AFQMC on cohesion (with the RPA's size correction) predicts that trigonal SnCa₂Cl₆ (#162) has an AFQMC cohesive energy of 3.90 eV atom⁻¹ and a fraction of the cohesive energy due to electron correlation of 27.2 %. AFQMC on cohesion (with the RPA's size correction) gives rhombohedral BaTl₂O₂ (#166) an AFQMC cohesive energy of 3.89 eV atom⁻¹ and a fraction of the cohesive energy due to electron correlation of 52.7 %. AFQMC on cohesion (with the RPA's size correction) predicts that AgBiTeSe (R3m) has an AFQMC cohesive energy of 2.85 eV atom⁻¹ and a fraction of the cohesive energy due to electron correlation of 75 %.